Computed values

HgCd3Te4 [P-43m], interstitial Cd, in the growth that favours it most | r2SCAN+rVV10 with HSE06 band edges | formation energy (charge +2, Fermi level at VBM): 0.00 eV | formation energy (charge +1, Fermi level at VBM): 1.10 eV | formation energy (charge 0, Fermi level at VBM): 2.21 eV
CaRhGa3 [I4mm] | PET-OMAD-S (machine-learned potential) | lowest zone-centre optic mode frequency (negative when imaginary): 84.78 cm⁻¹
YAgIn3 [I4mm] | r2SCAN | K0: 69 GPa
TaCoRuIr [Pmmm] | r2SCAN | E_form: -0.37 eV/atom